Computed values

| Formula | Space group | Method | Energy above hull (E$_{hull}$) [meV atom⁻¹] | Cohesive energy per atom [eV atom⁻¹] | Density of states at the Fermi energy [per eV per atom] | Unrenormalised electronic heat capacity coefficient [mJ/(mol K²)] | Crystallographic density D$_x$ [g/cc] |
|---|---|---|---|---|---|---|---|
| ZrTi₂AgN | No. 123 | r²SCAN | 75 | 5.39 | 0.43 | 5.05 | 6.66 |